Simulation summary

cubic VCrAlGe (F-43m, No. 216); r2SCAN, quasi-harmonic to first order; direction-averaged linear expansion coefficient α_L(300 K) computed with the r2SCAN functional 14.7 ppm/°C; r²SCAN mean coefficient of linear thermal expansion (CLTE) between 300 and 1000 K 15.5 ppm/°C; Grüneisen γ (300 K, r²SCAN) 1.73; α_V B_T (300 K, r²SCAN) 4.53 MPa/K